{"compound": "TlAgMgHgS₄", "space_group": "I-4, #82", "method": "r²SCAN", "volume of the unit cell [Å³]": 399.2, "number of formula units Z": 2, "volume per atom [Å³]": 24.95}
{"compound": "LaPd2Zn2", "space_group": "Fmmm", "method": "r²SCAN", "volume of the unit cell [Å³]": 388.6, "number of atoms in the cell": 20}
{"compound": "Ca3MgGe8O20", "space_group": "Pm", "method": "SevenNet-0 (machine-learned potential)", "cell volume V (32 atoms) [Å³]": 355.6}
{"compound": "LuVN₂", "space_group": "P6₃/mmc, #194", "method": "r²SCAN", "cell volume [Å³]": 85.22, "number of formula units Z": 2}
{"compound": "NaLiMoO₄", "space_group": "I-4, #82", "method": "r²SCAN", "unit cell volume (14 atoms) [Å³]": 211.3, "volume per atom [Å³]": 15.09}
{"compound": "hcp Ta", "space_group": "P63/mmc", "method": "r²SCAN", "unit-cell volume [Å³]": 37.06, "number of atoms in the cell": 2}
{"compound": "TiSe3", "space_group": "P21/m", "method": "r2SCAN+D3(BJ)", "unit cell volume [Å³]": 172.4, "number of formula units Z": 2, "volume per atom [Å³]": 21.55}
{"compound": "CuAgBi₂O₄", "space_group": "C2/m, #12", "method": "DFT-LDA", "unit cell volume (16 atoms) [Å³]": 271.3}
{"compound": "ZnO", "space_group": "P6₃mc, #186", "method": "PET-MAD-S 1.6 (machine-learned potential)", "cell volume (Z = 4) [Å³]": 94.36}
{"compound": "KMg₄As₃", "space_group": "R-3m, #166", "method": "r²SCAN", "unit cell volume (hexagonal axes, 24 atoms) [Å³]": 600.8, "volume per atom [Å³]": 25.03}
{"compound": "BaPdLiGa", "space_group": "R3m, #160", "method": "MS1", "volume of the conventional unit cell (hexagonal axes) [Å³]": 293.1, "number of formula units Z": 3}
{"compound": "TaNbP2", "space_group": "P3m1", "method": "DFT-LDA", "cell volume (4 atoms) [Å³]": 73.87}